First-principles data

| Crystal | Space group | Theory | Result |
|---|---|---|---|
| quartz-type GeO<sub>2</sub> | - | optB88-vdW | unit cell volume (Z = 3) 122.3 Å³; volume per atom 13.59 Å³ |
| PtSTe | F-43m | mBEEF | volume of the conventional unit cell 1201 Å³; number of atoms in the cell 48 |
| CoPt<sub>8</sub> | I4/mmm | r2SCAN meta-GGA | unit cell volume (Z = 2) 269.0 Å³; volume per atom 14.94 Å³ |
| Al7O3(PO4)5 | P1 | r2SCAN meta-GGA | cell volume (Z = 1) 476.7 Å³; volume per atom 13.62 Å³ |
| HfSn<sub>3</sub> | Cmmm | r2SCAN meta-GGA | volume of the unit cell (Z = 20) 2075 Å³ |
| HfZrTiN<sub>3</sub> | Imm2 | PET-OMAD-S (machine-learned potential) | unit cell volume (12 atoms) 130.5 Å³ |
| Fe14Ru4IrGa4Te4 | P4/mmm | r2SCAN meta-GGA | unit cell volume 427.4 Å³; number of atoms in the cell 27 |
| Lu<sub>2</sub>O<sub>2</sub>Se | P-3m1 | r2SCAN meta-GGA | volume of the conventional unit cell (Z = 1) 81.70 Å³ |
| SnSi<sub>2</sub>Ge<sub>3</sub> | P3m1 | DFT (PBEsol) | volume of the unit cell 281.8 Å³; number of atoms in the cell 12 |
| TaNb<sub>3</sub>N<sub>4</sub> | Pmm2 | SevenNet-0 (machine-learned potential) | unit cell volume 88.45 Å³; number of formula units Z 1 |
| Fe<sub>7</sub>Pb | I4/mmm | DFT (PBEsol) | unit-cell volume 199.2 Å³; number of atoms in the cell 16; volume per atom 12.45 Å³ |
| Li<sub>4</sub>MnFe<sub>3</sub>O<sub>8</sub> | C2/m | r2SCAN+U | unit cell volume (Z = 2) 292.5 Å³ |
| NbWS4 | P-6m2 | DFT-LDA | unit cell volume 105.2 Å³; number of atoms in the cell 6 |
| Co4Ni | Immm | PET-OMat-S (machine-learned potential) | volume of the conventional unit cell 108.3 Å³; number of atoms in the cell 10 |
| Ca<sub>3</sub>NbO<sub>5</sub> | C2/m | HSE06 hybrid DFT | cell volume (Z = 8) 1022 Å³; volume per atom 14.19 Å³ |
| CoAgCu | P3m1 | DFT (PBEsol) | volume of the unit cell (Z = 1) 38.91 Å³ |